Computed values

We ran GGA-PBE on P1 Pb1 Te1 Y1 (space group No. 123) and found that its volume of the unit cell (Z = 1) is 115.7 Å³.

When Ga1 Mg1 Sc1 (space group No. 194) is calculated with r²SCAN, the volume of the unit cell is 117.4 Å³ and the number of atoms in the cell is 6.

We ran SevenNet-0 (machine-learned potential) on Ir3 O8 Sr2 (space group No. 166) and found that its volume of the unit cell (hexagonal axes) is 562.3 Å³, its number of atoms in the cell is 39 and its volume per atom is 14.42 Å³.

We ran r2SCAN+rVV10 on AcSbS3 (space group C2/c) and found that its volume of the unit cell (40 atoms) is 1067 Å³ and its volume per atom is 26.68 Å³.

When C1 Rh3 Sm1 (space group No. 221) is calculated with r²SCAN, the volume of the unit cell (5 atoms) is 73.00 Å³.

We ran vdW-DF2 on Ni1 Ta2 V3 (space group No. 166) and found that its volume of the unit cell (hexagonal axes, Z = 3) is 276.0 Å³.

We ran SG4 on Al3 Ni5 (space group No. 65) and found that its volume of the unit cell (16 atoms) is 181.4 Å³ and its volume per atom is 11.34 Å³.

When Ag1 Al2 (space group No. 63) is calculated with r²SCAN, the volume of the unit cell is 199.8 Å³ and the number of atoms in the cell is 12.

We ran r2SCAN+D4 on C1 O1 S1 (space group No. 160) and found that its volume of the unit cell (hexagonal axes, 9 atoms) is 183.5 Å³ and its volume per atom is 20.39 Å³.

We ran PBE+D3(BJ) on 1T-TaS2 and found that its volume of the unit cell is 55.62 Å³ and its number of atoms in the cell is 3.

We ran WC on AgPdO2 (space group Pmmm) and found that its volume of the unit cell (4 atoms) is 54.10 Å³.

We ran r²SCAN on Ag4 Al1 Ga1 Y6 (space group No. 139) and found that its volume of the unit cell is 566.8 Å³ and its number of formula units Z is 2.

We ran r²SCAN on Dy2SiTe (space group P63/mmc) and found that its volume of the unit cell (8 atoms) is 220.1 Å³.

When Ca2 Mn1 O6 Os1 (space group No. 14) is calculated with r2SCAN+U, the volume of the unit cell (Z = 2) is 227.4 Å³ and the volume per atom is 11.37 Å³.

When Au3 Co1 (space group No. 221) is calculated with EAM (force field) (remark: not the ground state), the volume of the unit cell (Z = 1) is 61.98 Å³.

We ran r²SCAN on Ge1 Si3 (space group No. 160) and found that its volume of the unit cell (hexagonal axes) is 248.7 Å³ and its number of formula units Z is 3.